Task: estimate the r²SCAN+rVV10 with the gap of HSE06, with independent particles result for Ag2CuTaSe4 (P-42m) (gap: HSE06, wavelength: 198, period: 100, width: 30, height: 150).
Answer: film's refractive index n at 198 nm 2.03 and film's extinction coefficient k at 198 nm 1.17